Crystal  Symmetry  Method  Result
Cs4(SH)2Se  I4/mmm  r2SCAN+rVV10  field gradient Vzz (Cs) -7.20 ×10²¹ V/m²; field gradient's asymmetry (Cs) 0.41; quadrupole coupling size (Cs) 0.597 MHz; highest NQR line (Cs) 0.126 MHz; field gradient Vzz (H) 1.88 ×10²¹ V/m²; field gradient's asymmetry (H) 0.00
La3Rh2Ir7  R-3m  r2SCAN  field gradient Vzz (Rh) -5.29 ×10²¹ V/m²; field gradient's asymmetry (Rh) 0.00
Ga2Al  P4/mmm  r2SCAN  field gradient Vzz (Ga) -5.26 ×10²¹ V/m²; field gradient's asymmetry (Ga) 0.00; quadrupole coupling size (Ga) 21.8 MHz; highest NQR line (Ga) 10.9 MHz; field gradient Vzz (Al) -0.21 ×10²¹ V/m²; field gradient's asymmetry (Al) 0.00
La8As3NTe4  R-3m  r2SCAN+rVV10  field gradient Vzz (As) -1.17 ×10²¹ V/m²; field gradient's asymmetry (As) 0.51; quadrupole coupling size (As) 8.81 MHz; highest NQR line (As) 4.59 MHz; field gradient Vzz (N) 0.20 ×10²¹ V/m²; field gradient's asymmetry (N) 0.00
RbNaAl2Cl8  R-3  r2SCAN+rVV10  field gradient Vzz (Rb) -0.74 ×10²¹ V/m²; field gradient's asymmetry (Rb) 0.00; quadrupole coupling size (Rb) 2.37 MHz; highest NQR line (Rb) 1.19 MHz; field gradient Vzz (Na) -0.083 ×10²¹ V/m²; field gradient's asymmetry (Na) 0.00
Y3AlS6  Cmc21  r2SCAN  field gradient Vzz (Al) -0.88 ×10²¹ V/m²; field gradient's asymmetry (Al) 0.81; quadrupole coupling size (Al) 3.10 MHz; highest NQR line (Al) 0.847 MHz
TaMn2Pt  P4/mmm  r2SCAN  field gradient Vzz (Ta) 3.19 ×10²¹ V/m²; field gradient's asymmetry (Ta) 0.00; quadrupole coupling size (Ta) 245 MHz; highest NQR line (Ta) 52.4 MHz; field gradient Vzz (Mn) -1.28 ×10²¹ V/m²
Ge5As2Te8  C2/m  r2SCAN+rVV10  field gradient Vzz (As) -3.29 ×10²¹ V/m²; field gradient's asymmetry (As) 0.67; quadrupole coupling size (As) 24.7 MHz; highest NQR line (As) 13.2 MHz